First-principles data

We ran GGA-PBEsol on TiNi₂CuAl₂ (space group Amm2) and found that its volume of the conventional unit cell (Z = 2) is 150.5 Å³.
We ran r²SCAN on TiCo7 (space group Fm-3m) and found that its conventional cell volume (32 atoms) is 362.2 Å³.
We ran GGA-PBEsol on MnP-type PdSi (space group Pnma) and found that its conventional cell volume is 116.3 Å³, its number of formula units Z is 4 and its volume per atom is 14.54 Å³.
When Cs₃KPu₂Br₉ (space group P1̄) is calculated with r2SCAN+U, the volume of the unit cell (15 atoms) is 631.0 Å³.
When AuCuSn₂ (space group P3̄m1) is calculated with LDA, the unit cell volume is 78.94 Å³, the number of atoms in the cell is 4 and the volume per atom is 19.73 Å³.
We ran r2SCAN+rVV10 on CsCdZn3Ga3Al2Te3Se9 (space group P1) and found that its unit cell volume (Z = 1) is 592.7 Å³.
When Y2BiO5 (space group P21) is calculated with r2SCAN+rVV10, the cell volume V (Z = 4) is 461.8 Å³.
When In2Ga2AlN5 (space group C2221) is calculated with PET-OMAD-S (machine-learned potential), the unit cell volume is 508.8 Å³, the number of atoms in the cell is 40 and the volume per atom is 12.72 Å³.
When gallium nitride (GaN) (space group R3m) is calculated with r2SCAN+D4, the volume of the unit cell (hexagonal axes) is 337.7 Å³ and the number of atoms in the cell is 30.
When Ag₂Al (space group Cmcm) is calculated with GGA-PBEsol, the volume of the conventional unit cell is 192.6 Å³ and the number of atoms in the cell is 12.
We ran r2SCAN+D3(BJ) on calcium hexaboride (CaB₆) (space group Pm3̄m) and found that its cell volume V is 70.07 Å³ and its number of formula units Z is 1.
We ran r²SCAN on Fe₄CoNiIr₂ (space group R3̄m) and found that its volume of the unit cell (hexagonal axes) is 304.6 Å³, its number of formula units Z is 3 and its volume per atom is 12.69 Å³.
When PdCu₆Ga (space group P6̄m2) is calculated with r²SCAN, the conventional cell volume (8 atoms) is 98.24 Å³.
We ran HSE on KTlAu₄Nb₂S₈ (space group Pm) and found that its volume of the conventional unit cell is 451.6 Å³ and its number of formula units Z is 1.
We ran r2SCAN+rVV10 on BiAl₂O₅ (space group P2₁) and found that its unit cell volume is 422.4 Å³, its number of atoms in the cell is 32 and its volume per atom is 13.20 Å³.
We ran r²SCAN on YCu4Al2 (space group I4/mmm) and found that its unit cell volume (Z = 2) is 206.1 Å³.
We ran r2SCAN+rVV10 on CsScPo2 (space group P63/mmc) and found that its unit-cell volume (8 atoms) is 303.5 Å³.
We ran r²SCAN on Fe5Al (space group C2/m) and found that its unit cell volume is 144.2 Å³ and its number of atoms in the cell is 12.
We ran r²SCAN on strontium peroxide (SrO₂) (space group C2/c) and found that its unit cell volume is 179.9 Å³ and its number of formula units Z is 4.
We ran r2SCAN+SOC on MgZn₃S₄ (space group P4̄3m) and found that its cell volume V is 162.6 Å³ and its number of formula units Z is 1.
When Ba2YCu4O8 (space group Cmmm) is calculated with RPBE, the unit cell volume (Z = 2) is 432.6 Å³ and the volume per atom is 14.42 Å³.
When Mg₂HgZnS₄ (space group R3m) is calculated with vdW-DF-cx, the unit cell volume (hexagonal axes) is 548.3 Å³ and the number of formula units Z is 3.
When Ca₂PdInN (space group P4/mmm) is calculated with LDA, the conventional cell volume is 93.13 Å³, the number of atoms in the cell is 5 and the volume per atom is 18.63 Å³.
We ran SG4 on InO (space group I4/mmm) and found that its volume of the unit cell is 145.7 Å³ and its number of atoms in the cell is 8.